Simulation summary

[r2SCAN meta-GGA] sulvanite-type Cu3TaS4 [P-43m]: K_0 = 42 GPa
[HSEsol] Ca₄YScSe₆ [C2/m]: cell volume per atom = 23.6 A^3/atom
[DFT-LDA] TaNbNi [Ima2] (remark: doubtful: it includes the strain energy of another functional's geometry): enthalpy of formation = -0.20 eV per atom
[r2SCAN meta-GGA] Ta4Au2CN [P-3m1]: plasma frequency = 4.62 eV, Fermi velocity v_F (rms) = 5.22 ×10⁵ m/s, ρλ = 13.0 ×10⁻¹⁶ Ω m², plasma frequency along the direction where it is lowest = 3.72 eV, largest intraband plasma frequency = 5.00 eV, electrical resistivity times electron mean free path (ρ·λ) for transport along the best axis = 10.8 ×10⁻¹⁶ Ω m²
[HSEsol] YNiSb [F-43m]: theoretical electronic band gap = 0.45 eV
[r2SCAN meta-GGA] Ca₈AuZn₂ [C2/m]: stiffness matrix element C11 = 36.3 GPa, stiffness matrix element C12 = 17.5 GPa, stiffness matrix element C13 = 18.9 GPa, stiffness matrix element C22 = 43.3 GPa, stiffness matrix element C23 = 19.9 GPa, stiffness matrix element C33 = 42.3 GPa
[r2SCAN meta-GGA] (001)-oriented Ta₆Mo₅Co surface [Immm], 20.2 Å thick: average nearest-neighbor distance = 2.716 angstrom, separation of the film's two opposite outermost atomic planes = 18.06 angstrom, shortest interatomic distance d_min = 2.632 angstrom
[r2SCAN meta-GGA] Y₆Se₅S [C2/m]: Im ε_inter at ħω = 0.5 eV = 62, Im ε_inter at ħω = 0.75 eV = 68, Im ε_inter at ħω = 1 eV = 49, Im ε_inter at ħω = 1.25 eV = 23, Im ε_inter at ħω = 1.5 eV = 12, Im ε_inter at ħω = 2 eV = 4.9